formula & symmetry & case & method & result \\
\hline
CaCo4Sn4Ge2 & No. 121 & - & r²SCAN & net magnetic moment μ 0.0 μB/atom \\
LaAlTa2O8 & No. 82 & - & mBEEF & hole effective mass mh* harmonically averaged over directions 1.649 m_e \\
TlCdBr3 & No. 62 & - & HSE06 & calculated lowest direct bandgap 3.74 eV; calculated fundamental gap including spin–orbit effects 3.35 eV \\
R3m InSe(0001) on Pm-3m SrZrO3(100) & - & - & r²SCAN+rVV10 & ideal work of separation 0.377 J/m^2; shortest nearest-neighbour distance across the interface 3.03 Å; interface dipole 0.0313 eV \\
LiScSe2 & No. 166 & - & PBEsol & frequency of the lowest Γ-point optical mode (negative values denote imaginary frequencies) 130.8 cm^-1; average electronic part of the relative permittivity 8.554; isotropic average of the lattice thermal conductivity tensor at room temperature 3.478 W/(m·K); κL (⊥ c, 300 K) 4.327 W/(m·K); lattice thermal conductivity parallel to c (300 K) 1.781 W/(m·K); orientation-averaged phonon thermal conductivity at room temperature for isotopically pure material 3.547 W/(m·K) \\
PbIn2Te4 & No. 66 & - & r²SCAN+rVV10 & V/N 34 Å^3/atom \\
KLaSi(CN2)4 & No. 18 & - & r²SCAN & largest electro-optic tensor element rij 1.17 pm/V; largest EO figure of merit n³r 6.23 pm/V; max. EO figure of merit n³r/εr (εr parallel to the field) 0.95 pm/V \\
Ag2FeGeS4 & No. 121 & - & r²SCAN & Neel temperature 13 K; magnetic transition temperature (MFA) 30 K; Weiss temperature θW -55 K \\
C3H5I5NNb & No. 33 & - & rVV10 & hole effective mass mh* harmonically averaged over directions 2.416 m_e \\
V2Ir5Mn & No. 38 & - & PBEsol+DMFT & long-time d-shell moment in the paramagnet (maximum over sites) 2.080 μ_B; largest instantaneous d-shell magnetic moment 2.777 μ_B \\
Au2Ag3 & C2/m & neutral B interstitial, 30-atom cell & HSEsol & N(E) within ~0.4 eV of EF 0.241 states/eV per atom \\
La3AgSiS7 & No. 173 & aluminum-for-silicon substitution (Al_{Si}), under the most favorable growth conditions for the defect & r²SCAN with HSE06 band edges & formation energy with the Fermi level at midgap -0.22 eV \\
Cs5AuI4 & No. 139 & - & PBEsol & V/N 54 Å^3/atom \\
ScZnAlO4 & R3m & - & PBEsol & calculated smallest direct gap 3.190 eV \\
C19H19NO & Cc & - & HSE06 & calculated energy band gap 4.4 eV \\
Ca3Ni4Al7 & No. 12 & - & r²SCAN & Re εr at 633 nm wavelength -7.8; imaginary part of the dielectric constant at a wavelength of 633 nm 18 \\